First-principles data

* BiSm₂O₂ (No. 139): DFT-r2SCAN average Bader charge of Sm 2.01 e, average Bader charge of Bi -1.23 e, average Bader charge of O -1.40 e
* Zn₂Rh₃Mo (No. 123): PET-OMat-S (machine-learned potential) softest optical mode frequency at q = 0 (negative if unstable) 95.04 cm⁻¹
* ordered BaSe₀.₂₅S₀.₇₅ (No. 65): r2SCAN+rVV10 a-axis hole effective mass 0.85 m₀, hole effective mass along the c axis 0.91 m₀, b-axis hole mass mh,b 1.0 m₀
* RaThSb2 (R-3m): r2SCAN+rVV10 electron density-of-states effective mass 0.76 m₀, effective conduction band density of states (300 K) 1.7e+19 cm^-3, CB1–CB2 separation 1.58 eV, effective mass of a hole (m*h) 0.46 m₀, hole density-of-states effective mass 0.79 m₀, effective density of states for holes at room temperature 1.8e+19 cm^-3
* Ag2TaV2S6 (P-1): DFT-r2SCAN CBM effective mass 3.80 m₀
* GaZn₄Sr₅ (No. 123): DFT-r2SCAN imaginary part of the dielectric constant due to interband transitions at 3 eV 4.0, imaginary part of the dielectric constant due to interband transitions at 5 eV 4.8
* KFrCl₂ (No. 166): DFT-PBEsol bulk modulus B 16 GPa
* SnZnN₂ (No. 160): DFT-PBEsol softest optical mode frequency at q = 0 (negative if unstable) 91.64 cm⁻¹, lattice thermal conductivity at room temperature, averaged over x, y and z 47.59 W m-1 K-1, κL (⊥ c, 300 K) 54.69 W m-1 K-1, Tr(κL)/3 at room temperature with zero isotopic mass variance 55.80 W m-1 K-1
* CaY6S8 (Fm-3m): DFT-r2SCAN average interband dielectric loss factor ε″ over the 800–2500 nm band 1.9
* BiAl₅Ca₅ (No. 187): DFT-r2SCAN bare plasma frequency ωpl 1.17 eV, Fermi velocity vF (rms) 3.31 ×10⁵ m/s, bulk resistivity × electron mean free path 127 ×10⁻¹⁶ Ω m², minimum plasma frequency 0.80 eV, Drude plasma energy (maximum over directions) 1.32 eV, resistivity × MFP along the best axis 101 ×10⁻¹⁶ Ω m²
* CsNaV2Br8 (R-3): r2SCAN+U+rVV10 effective hole mass parallel to the ab plane 12 m₀, hole effective mass along the c axis 6.1 m₀
* Zn₃Cd₂S₃Se₂ (No. 8), neutral V_{S} (next to 1 Cd and 3 Zn), 30 atoms/cell: vdW-DF3-opt2 computed largest Eg near the Fermi energy 0.842 eV, computed energy gap between occupied and unoccupied states 0.842 eV
* SrTeSe₂ (No. 6), V_{Se}, Wyckoff 2c, x = -0.01, y = 0.25, z = 0.65: r2SCAN+rVV10 with HSE06 band edges (remark: further charges may be stable) (+2/0) CTL above the VBM 0.04 eV, (+2/0) CTL below the CBM 0.90 eV, (0/-2) CTL above the VBM 0.64 eV, (0/-2) CTL below the CBM 0.30 eV
* FeKBr₃ (No. 62): r2SCAN+U+rVV10 vibrational free energy at 50 K 20 meV/atom, vibrational free energy at 100 K 14 meV/atom, vibrational free energy at 200 K -14 meV/atom, vibrational free energy at 298 K -52 meV/atom, vibrational free energy at 600 K -215 meV/atom, vibrational free energy at 1000 K -492 meV/atom
* FeMn₄V₅ (No. 166): DFT-r2SCAN bulk modulus B 93 GPa
* ZnDyCsTe₃ (No. 63): PBE0 (remark: 4f levels left out) computed minimum direct band gap 2.80 eV; vs experiment: band gap = 2.12 eV (orthorhombic, approximate)
* Zr₁₂Al₄N₉ (No. 189): DFT-r2SCAN bulk modulus B 185 GPa
* CuLi₆O₄ (No. 137): DFT-HSE06 computed band-gap energy 3.27 eV
* BiP₂O₇ (No. 14): DFT-r2SCAN average Bader charge of Bi 2.39 e, average Bader charge of P 3.87 e, average Bader charge of O -1.45 e
* VHgTlO₅ (No. 15): DFT-r2SCAN electron effective mass along [010] 0.68 m₀, me* along c 0.80 m₀, electron effective mass m* parallel to the reciprocal axis a* 1.2 m₀
* Ru₆VSc₅ (No. 65): DFT-r2SCAN σ_abs/V for a small spherical nanoparticle in water at λ = 400–700 nm 12 μm²/μm³, σ_abs/V for a small spherical nanoparticle in water at λ = 700–1350 nm 6.6 μm²/μm³
* HfMgN₂ (No. 141), Au_{Mg}, sublattice concentration 1/8: TPSS (remark: doubtful) total spin moment ms of the cell 0.376 μB, largest single-site spin moment (m_max) 0.130 μB
* Ni₇Co (No. 225): DFT-PBEsol minority-spin electron-phonon coupling constant λ 0.37, λtr (minority spin) 0.41
* InAuSe₂ (No. 121): r2SCAN and r2SCAN+rVV10 (remark: signs depend on the cell's orientation) Pockels tensor component r41 2.89 pm/V, Pockels tensor component r63 1.58 pm/V